According to r2SCAN+rVV10, trigonal Ba<sub>3</sub>P(0001) in P-31m, No. 162 has an electron work function of 2.85 eV.
At the DFT (r2SCAN) level, the (100) surface of Zr3Zn3N in Fd-3m (ending in 4 Zr over Zr) shows an electron work function of 3.49 eV.
At the DFT (r2SCAN) level, tetragonal Mg<sub>3</sub>RhPd<sub>2</sub>(001) in P4/mmm, No. 123 (top layer Pd, then Mg) shows an electron work function of 4.34 eV.
According to DFT (r2SCAN), tetragonal Ba<sub>4</sub>LaO<sub>5</sub>(130) in I4, No. 79 (top layer O, then Ba<sub>4</sub>LaO<sub>3</sub>) has an electron work function of 2.69 eV.
At the DFT (r2SCAN) level, the (010) surface of NbNi in Cmcm (no spin) shows an electron work function of 3.62 eV.
At the HISS level, rhombohedral MgVN<sub>2</sub>(10-10) in R-3m, No. 166 (thickness t = 5.8 Å) (remark: doubtful: this k-mesh is coarse for a metal) shows an electron work function of 3.73 eV.
At the DFT (r2SCAN) level, monoclinic ScHf<sub>3</sub>Si<sub>4</sub>(001) in Pm, No. 6 (top layer a half layer of Sc, then Hf) shows an electron work function of 3.56 eV.
According to DFT (r2SCAN), orthorhombic V<sub>3</sub>GeN(001) in Cmcm, No. 63 (top layer V, then N) has an electron work function of 3.88 eV.